crystal & space group & method & result \\
\hline
EuThV$_2$O$_8$ & I$\bar{4}$m2, no. 119 & DFT (r2SCAN) & formation energy relative to the convex hull 0.0 meV atom⁻¹; cohesive energy (E$_{coh}$) 6.60 eV atom⁻¹; electronic density of states at the Fermi level N(E$_F$) 0.25 per eV per atom; unrenormalized Sommerfeld coefficient γ$_0$ 7.1 mJ/(mol K²); crystal density 5.83 g/cm^3; heat of formation with spin-orbit effects included -3.251 eV atom⁻¹ \\
MnNiPtZn & I-4m2 & DFT (r2SCAN) & formation energy relative to the convex hull 18 meV atom⁻¹; cohesive energy (E$_{coh}$) 4.25 eV atom⁻¹; electronic density of states at the Fermi level N(E$_F$) 0.19 per eV per atom; unrenormalized Sommerfeld coefficient γ$_0$ 1.80 mJ/(mol K²); crystal density 11.76 g/cm^3; heat of formation with spin-orbit effects included -0.479 eV atom⁻¹ \\
NaAg$_2$Cl$_4$ & Imma, no. 74 & r²SCAN+rVV10 & formation energy relative to the convex hull 25 meV atom⁻¹; cohesive energy (E$_{coh}$) 2.86 eV atom⁻¹; electronic density of states at the Fermi level N(E$_F$) 0.50 per eV per atom; unrenormalized Sommerfeld coefficient γ$_0$ 8.19 mJ/(mol K²); crystal density 4.16 g/cm^3 \\
MnNiP$_2$ & Pmc2$_1$, no. 26 & DFT (r2SCAN) & formation energy relative to the convex hull 53 meV atom⁻¹; cohesive energy (E$_{coh}$) 4.15 eV atom⁻¹; electronic density of states at the Fermi level N(E$_F$) 0.35 per eV per atom; unrenormalized Sommerfeld coefficient γ$_0$ 3.32 mJ/(mol K²); crystal density 6.02 g/cm^3 \\
MnFeRhAl & P-4m2 & DFT (r2SCAN) & formation energy relative to the convex hull 159 meV atom⁻¹; cohesive energy (E$_{coh}$) 4.66 eV atom⁻¹; electronic density of states at the Fermi level N(E$_F$) 0.47 per eV per atom; unrenormalized Sommerfeld coefficient γ$_0$ 4.40 mJ/(mol K²); crystal density 7.57 g/cm^3 \\
Gd$_5$Ga$_3$ & P4/ncc, no. 130 & DFT (r2SCAN) & formation energy relative to the convex hull 1 meV atom⁻¹; cohesive energy (E$_{coh}$) 4.13 eV atom⁻¹; electronic density of states at the Fermi level N(E$_F$) 0.71 per eV per atom; unrenormalized Sommerfeld coefficient γ$_0$ 13.44 mJ/(mol K²); crystal density 7.83 g/cm^3 \\
Li$_2$RhIn & F$\bar{4}$3m, no. 216 & DFT (r2SCAN) & formation energy relative to the convex hull 0.0 meV atom⁻¹; cohesive energy (E$_{coh}$) 3.15 eV atom⁻¹; electronic density of states at the Fermi level N(E$_F$) 0.33 per eV per atom; unrenormalized Sommerfeld coefficient γ$_0$ 3.12 mJ/(mol K²); crystal density 6.26 g/cm^3 \\
Ba$_2$CaPt$_7$Al$_2$ & R$\bar{3}$m, no. 166 & DFT (r2SCAN) & formation energy relative to the convex hull 5 meV atom⁻¹; cohesive energy (E$_{coh}$) 5.42 eV atom⁻¹; electronic density of states at the Fermi level N(E$_F$) 0.32 per eV per atom; unrenormalized Sommerfeld coefficient γ$_0$ 9.1 mJ/(mol K²); crystal density 12.18 g/cm^3; heat of formation with spin-orbit effects included -0.958 eV atom⁻¹ \\
LaThVN$_4$ & Cmcm, no. 63 & DFT (r2SCAN) & formation energy relative to the convex hull 16 meV atom⁻¹; cohesive energy (E$_{coh}$) 6.37 eV atom⁻¹; electronic density of states at the Fermi level N(E$_F$) 0.08 per eV per atom; unrenormalized Sommerfeld coefficient γ$_0$ 1.40 mJ/(mol K²); crystal density 8.38 g/cm^3; heat of formation with spin-orbit effects included -1.554 eV atom⁻¹ \\
Rh4Ir5 & I4/mmm & DFT (r2SCAN) & formation energy relative to the convex hull 0.0 meV atom⁻¹; cohesive energy (E$_{coh}$) 6.40 eV atom⁻¹; electronic density of states at the Fermi level N(E$_F$) 0.94 per eV per atom; unrenormalized Sommerfeld coefficient γ$_0$ 19.89 mJ/(mol K²); crystal density 18.13 g/cm^3; heat of formation with spin-orbit effects included -0.042 eV atom⁻¹ \\
Ca$_2$RuAl$_3$ & R$\bar{3}$m, no. 166 & DFT (r2SCAN) & formation energy relative to the convex hull 107 meV atom⁻¹; cohesive energy (E$_{coh}$) 3.92 eV atom⁻¹; electronic density of states at the Fermi level N(E$_F$) 0.62 per eV per atom; unrenormalized Sommerfeld coefficient γ$_0$ 8.70 mJ/(mol K²); crystal density 3.70 g/cm^3 \\
La$_2$AcHg & P4/mmm, no. 123 & DFT (r2SCAN) & formation energy relative to the convex hull 36 meV atom⁻¹; cohesive energy (E$_{coh}$) 3.26 eV atom⁻¹; electronic density of states at the Fermi level N(E$_F$) 1.19 per eV per atom; unrenormalized Sommerfeld coefficient γ$_0$ 11.16 mJ/(mol K²); crystal density 8.45 g/cm^3; heat of formation with spin-orbit effects included -0.318 eV atom⁻¹ \\